r2SCAN+rVV10 and HSE06 predicts that monoclinic nickel(II) thiocyanate in C2/m, monoclinic has a wavenumber ν̃ of the most intense IR line of 2186 cm⁻¹, an I$_{IR}$ of the strongest band of 1467 km/mol, a combined IR intensity of all vibrational modes of 1779 km/mol and a wavenumber of the highest-lying longitudinal polar phonon of 2214 cm⁻¹. PBEsol+U predicts that double perovskite Gd$_2$MgIrO$_6$ has a wavenumber ν̃ of the most intense IR line of 441 cm⁻¹, an I$_{IR}$ of the strongest band of 1001 km/mol, a combined IR intensity of all vibrational modes of 8009 km/mol and a wavenumber of the highest-lying longitudinal polar phonon of 651 cm⁻¹. r²SCAN gives rhombohedral calcium uranate in R$\bar{3}$m, rhombohedral a wavenumber ν̃ of the most intense IR line of 299 cm⁻¹, an I$_{IR}$ of the strongest band of 3509 km/mol, a combined IR intensity of all vibrational modes of 6186 km/mol and a wavenumber of the highest-lying longitudinal polar phonon of 757 cm⁻¹. r2SCAN and PBEsol+U predicts that tetragonal Sr$_2$Ag$_2$NiO$_2$Se$_2$ in I4/mmm, tetragonal has a wavenumber ν̃ of the most intense IR line of 325 cm⁻¹, an I$_{IR}$ of the strongest band of 1213 km/mol, a combined IR intensity of all vibrational modes of 3993 km/mol and a wavenumber of the highest-lying longitudinal polar phonon of 464 cm⁻¹. r²SCAN predicts that tetragonal ZrTiSnO$_6$ in P4$_2$nm, tetragonal has a wavenumber ν̃ of the most intense IR line of 195 cm⁻¹, an I$_{IR}$ of the strongest band of 3068 km/mol, a combined IR intensity of all vibrational modes of 13790 km/mol and a wavenumber of the highest-lying longitudinal polar phonon of 761 cm⁻¹. r2SCAN and HSE06 gives tetragonal EuBi$_2$O$_4$Br in P4/mmm, tetragonal a wavenumber ν̃ of the most intense IR line of 282 cm⁻¹, an I$_{IR}$ of the strongest band of 4351 km/mol, a combined IR intensity of all vibrational modes of 6656 km/mol and a wavenumber of the highest-lying longitudinal polar phonon of 524 cm⁻¹. r2SCAN+U and HSE06 gives triclinic ZnNi$_9$O$_{10}$ in P$\bar{1}$, triclinic a wavenumber ν̃ of the most intense IR line of 370 cm⁻¹, an I$_{IR}$ of the strongest band of 3272 km/mol, a combined IR intensity of all vibrational modes of 11274 km/mol and a wavenumber of the highest-lying longitudinal polar phonon of 591 cm⁻¹. r2SCAN+U and HSE06 predicts that triclinic ZnFeP$_2$O$_7$ in P$\bar{1}$, triclinic has a wavenumber ν̃ of the most intense IR line of 1050 cm⁻¹, an I$_{IR}$ of the strongest band of 1747 km/mol, a combined IR intensity of all vibrational modes of 8450 km/mol and a wavenumber of the highest-lying longitudinal polar phonon of 1240 cm⁻¹.